PET-OMat-S (machine-learned potential) predicts that Hg2Zn5STe6 (R3m) has a volume of the conventional unit cell (hexagonal axes, 42 atoms) of 1267 Å³.